Simulation summary

InGa3S4 [P3m1] was studied in MACE-MPA-0+D3(BJ) (machine-learned potential), where its volume equals 23.0 Å³/atom.